Calculated properties

According to r2SCAN, tetragonal Au3 Ba2 Ca1 Sn4 (P4̄m2) has an absorptive part of the interband relative permittivity at 0.5 eV of 76, an absorptive part of the interband relative permittivity at 0.75 eV of 32, an absorptive part of the interband relative permittivity at 1 eV of 20, an absorptive part of the interband relative permittivity at 1.25 eV of 16, an absorptive part of the interband relative permittivity at 1.5 eV of 19 and an absorptive part of the interband relative permittivity at 2 eV of 16.
According to r2SCAN, La2Rh5Sb2 (P4/mmm) has an absorptive part of the interband relative permittivity at 0.5 eV of 78, an absorptive part of the interband relative permittivity at 0.75 eV of 57, an absorptive part of the interband relative permittivity at 1 eV of 45, an absorptive part of the interband relative permittivity at 1.25 eV of 32, an absorptive part of the interband relative permittivity at 1.5 eV of 23 and an absorptive part of the interband relative permittivity at 2 eV of 17.
At the r2SCAN level, tetragonal Au8 In1 (I4/mmm) shows an absorptive part of the interband relative permittivity at 3 eV of 7.7 and an absorptive part of the interband relative permittivity at 5 eV of 4.7.
At the r2SCAN level, tetragonal Ga2 Pd7 Sn1 (I4/mmm) shows an absorptive part of the interband relative permittivity at 0.5 eV of 103, an absorptive part of the interband relative permittivity at 0.75 eV of 50, an absorptive part of the interband relative permittivity at 1 eV of 50, an absorptive part of the interband relative permittivity at 1.25 eV of 37, an absorptive part of the interband relative permittivity at 1.5 eV of 27 and an absorptive part of the interband relative permittivity at 2 eV of 17.